Calculated properties

K2PrI5 (space group Pnma) | r2SCAN+rVV10 | principal EFG component V_zz at the K site: 0.57 ×10²¹ V/m² | EFG asymmetry parameter η at the K site: 0.99 | K NQCC (absolute value): 0.834 MHz | highest-frequency K NQR line: 0.480 MHz
Sc5Te (space group P4/mmm) | r2SCAN meta-GGA | principal EFG component V_zz at the Te site: 15.2 ×10²¹ V/m² | EFG asymmetry parameter η at the Te site: 0.05
PdGa2I4Br2Cl2 (space group C2/m) | r2SCAN+rVV10 | principal EFG component V_zz at the Cl site: 19.4 ×10²¹ V/m² | EFG asymmetry parameter η at the Cl site: 0.01 | Cl NQCC (absolute value): 38.4 MHz | highest-frequency Cl NQR line: 19.2 MHz
SrPt3Zn2 (space group P6/mmm) | r2SCAN meta-GGA | principal EFG component V_zz at the Sr site: 2.31 ×10²¹ V/m² | EFG asymmetry parameter η at the Sr site: 0.00 | Sr NQCC (absolute value): 17.0 MHz | highest-frequency Sr NQR line: 2.83 MHz | principal EFG component V_zz at the Zn site: -7.78 ×10²¹ V/m² | EFG asymmetry parameter η at the Zn site: 0.00
RbPbTaS4 (space group P21/m) | r2SCAN+rVV10 | principal EFG component V_zz at the Rb site: -1.25 ×10²¹ V/m² | EFG asymmetry parameter η at the Rb site: 0.69 | Rb NQCC (absolute value): 4.05 MHz | highest-frequency Rb NQR line: 2.18 MHz | principal EFG component V_zz at the Pb site: 19.8 ×10²¹ V/m² | EFG asymmetry parameter η at the Pb site: 0.26
SrMg8Ag4 (space group I4/mmm) | r2SCAN meta-GGA | principal EFG component V_zz at the Sr site: 0.63 ×10²¹ V/m² | EFG asymmetry parameter η at the Sr site: 0.00 | Sr NQCC (absolute value): 4.67 MHz | highest-frequency Sr NQR line: 0.779 MHz | principal EFG component V_zz at the Ag site: -3.93 ×10²¹ V/m² | EFG asymmetry parameter η at the Ag site: 0.51
TlTaOBr4 (space group C2) | r2SCAN+rVV10 | principal EFG component V_zz at the O site: -1.03 ×10²¹ V/m² | EFG asymmetry parameter η at the O site: 0.30 | O NQCC (absolute value): 0.637 MHz | highest-frequency O NQR line: 0.188 MHz
SrZn2As2 (space group P-3m1) | r2SCAN meta-GGA | principal EFG component V_zz at the Sr site: -1.10 ×10²¹ V/m² | EFG asymmetry parameter η at the Sr site: 0.00 | Sr NQCC (absolute value): 8.14 MHz | highest-frequency Sr NQR line: 1.36 MHz | principal EFG component V_zz at the Zn site: 0.85 ×10²¹ V/m² | EFG asymmetry parameter η at the Zn site: 0.00
Tl2CuVCl6 (space group P-3m1) | r2SCAN+U+rVV10 | principal EFG component V_zz at the V site: 6.50 ×10²¹ V/m² | EFG asymmetry parameter η at the V site: 0.00 | V NQCC (absolute value): 8.17 MHz | highest-frequency V NQR line: 1.75 MHz | principal EFG component V_zz at the Cl site: -6.73 ×10²¹ V/m² | EFG asymmetry parameter η at the Cl site: 0.85
Y4Ti3GeO14 (space group R-3m) | r2SCAN meta-GGA | principal EFG component V_zz at the Ti site: 3.88 ×10²¹ V/m² | EFG asymmetry parameter η at the Ti site: 0.01 | Ti NQCC (absolute value): 23.2 MHz | highest-frequency Ti NQR line: 4.96 MHz | principal EFG component V_zz at the Ge site: 2.57 ×10²¹ V/m² | EFG asymmetry parameter η at the Ge site: 0.00
Y2ScIn3Se6 (space group C2/m) | r2SCAN+rVV10 | principal EFG component V_zz at the Y site: 0.79 ×10²¹ V/m² | EFG asymmetry parameter η at the Y site: 0.63 | principal EFG component V_zz at the Sc site: 0.53 ×10²¹ V/m² | EFG asymmetry parameter η at the Sc site: 0.50 | Sc NQCC (absolute value): 2.81 MHz | highest-frequency Sc NQR line: 0.586 MHz
Ca5CdSe6 (space group C2/m) | r2SCAN+rVV10 | principal EFG component V_zz at the Cd site: -0.29 ×10²¹ V/m² | EFG asymmetry parameter η at the Cd site: 0.22